Computed values

## Li5CuN2 (P6/mmm)
HSE06 results
unit cell volume: 85.68 Å³
number of formula units Z: 1